Calculated properties

| crystal | space group | case | theory | remark | E$_{form}$ [eV atom⁻¹] |
|---|---|---|---|---|---|
| La$_{3}$PdSi$_{3}$ | Imm2 | - | r2SCAN | - | -0.87 |
| EuLiSF | P4/nmm | - | HSE06 | - | -2.62 |
| TiCoAl | Pnma | - | r2SCAN | - | -0.42 |
| MgZnRh$_{2}$N$_{2}$ | P4/mmm | - | r2SCAN | - | -0.07 |
| As$_{5}$P$_{3}$ | P1 | ordering with P1 symmetry, 58% of pairs unlike | vdW-DF-cx | doubtful: it includes the strain energy of another functional's geometry | 0.06 |
| Cu2In2SSe3 | C2 | - | r2SCAN | - | -0.58 |
| TaPdAl2 | P4/mmm | - | r2SCAN | - | -0.60 |
| CaAlSiN3 | P21 | - | r2SCAN | - | -1.53 |
| SbAs | P213 | - | r2SCAN+rVV10 | - | 0.04 |
| fcc Ir | Fm-3m | - | r2SCAN | - | 0.00 |
| Ba$_{2}$Au$_{6}$ZnGa | R-3m | - | r2SCAN | - | -0.57 |
| Sc$_{3}$Hf$_{3}$MnTeSe | P-6 | - | HSE06 | doubtful: it includes the strain energy of another functional's geometry | -0.53 |